{"compound": "Fm-3m NaCl(100) on Pnma CaZrO3(001), fit 2", "method": "r²SCAN+rVV10 with HSE06 band edges", "valence band step from CaZrO₃ to NaCl [eV]": -0.571, "conduction band step from CaZrO₃ to NaCl [eV]": 0.482}